Simulation summary

Rb2SeCl4Br2 [I4/mmm] was studied in r²SCAN, where its ⟨ε∞⟩ equals 3.591, its direction-averaged n(0) equals 1.895 and its birefringence (ne − no) equals 0.128.